Computed values

Within DFT (r2SCAN), tetragonal TiFeRh4Zn2 (P4/mmm, tetragonal) is found to have a states at the Fermi level of 0.18 per eV per atom.
Rb on Nd's site in RbNdMo2O8 (Pbcn) was studied in r2SCAN with HSE06 band edges, where its unpaired electrons outside 4f shells (charge -1) equals 1 and its unpaired electrons outside 4f shells (charge -2) equals 0.00.
Within r2SCAN+rVV10 with HSE06 band edges, a F_S center in monoclinic GeSeS (P2_1/c, monoclinic) (in the growth that favours it most) is found to have a formation energy with Fermi level at valence band top (charge +1) of -0.08 eV, a formation energy with Fermi level at valence band top (charge 0) of 1.30 eV, a formation energy with Fermi level at valence band top (charge -1) of 2.98 eV, a formation energy with Fermi level at valence band top (charge -2) of 5.65 eV and a formation energy with Fermi level at valence band top (charge -3) of 8.42 eV.
Mg3Ir2Ag (P4/mmm) was studied in DFT (r2SCAN), where its calculated band gap equals 0.00 eV.
Within DFT (r2SCAN), LaPdAuAl2 (P4/nmm) is found to have a resistivity times mean free path along worst axis of 41.2 ×10⁻¹⁶ Ω m².
Within DFT (r2SCAN), rhombohedral Ba4Ru3OsO12 (R-3m, rhombohedral) is found to have a calculated band gap of 0.00 eV.
tetragonal Hf2TiAuN (P4/mmm, tetragonal) was studied in DFT (r2SCAN), where its electrons per atom (filled shells, Hf 5d) equals 2.9, its band centre from the Fermi level (filled shells, Hf 5d) equals -2.80 eV, its electrons per atom (filled shells, Ti 3d) equals 2.8, its band centre from the Fermi level (filled shells, Ti 3d) equals -1.94 eV, its electrons per atom (filled shells, Au 5d) equals 9.4 and its band centre from the Fermi level (filled shells, Au 5d) equals -5.30 eV.
Within r2SCAN+rVV10, triclinic C9H4ClErN2O8 (P-1, triclinic) (remark: 4f levels left out) is found to have an energy above hull of 513 meV/atom and a density of 2.82 g/cm³.
Within DFT (PBEsol), a (0 0 1) slab of orthorhombic Ba3Al2Sn2 (Immm, orthorhombic) is found to have a surface energy of 0.30 J/m².
Within r2SCAN+U+rVV10, BiTiSiO5 (P4/nmm) (remark: the magnetic order is undecided) is found to have a largest atomic moment of 0.16 μB, a magnetisation of 0.09 T and a size of the spin polarisation at Fermi level of 97 %.
Within DFT (PBEsol), rhombohedral CaLa2SiO6 (R-3, rhombohedral) (remark: without LO-TO splitting) is found to have a highest zone-center phonon of 719 cm⁻¹.
the 4H-SiC–a-Mg0.6Y0.4O1.2 interface was studied in DFT (r2SCAN) (remark: a learned potential made the glass), where its insulator density equals 3.967 g/cm³ and its insulator's optical permittivity equals 3.340.
monoclinic SrHf4S8 (C2/m, monoclinic) was studied in r2SCAN+rVV10, where its mean Bader charge (Sr) equals 1.58 e, its mean Bader charge (Hf) equals 2.11 e and its mean Bader charge (S) equals -1.25 e.
tetragonal La2ScSnO (P4/mmm, tetragonal) was studied in DFT (r2SCAN), where its unscreened plasma energy of free electrons equals 2.38 eV, its least unscreened plasma energy over polarisations equals 2.07 eV, its lowest plasmon equals 8.66 eV, its sunlight absorbed by an opaque piece equals 46 %, its daylight through a 10 nm film equals 31 % and its width of hyperbolic range equals 0.00 eV.
Free holes in rhombohedral CaZr(BO3)2 (R-3, rhombohedral) was studied in r2SCAN+SOC, where its Seebeck coefficient at 300 K (doping 1e+18 per cm³) equals 704 μV/K, its Seebeck coefficient at 300 K (doping 1e+19 per cm³) equals 506 μV/K, its Seebeck coefficient at 300 K (doping 1e+20 per cm³) equals 311 μV/K and its Seebeck coefficient at 300 K (doping 1e+21 per cm³) equals 141 μV/K.
amorphous Ta63Ti37 oxide was studied in r2SCAN+rVV10 (remark: a learned potential made the glass), where its harmonic heat capacity (500 K) equals 0.430 J/(g K) and its harmonic heat capacity (600 K) equals 0.446 J/(g K).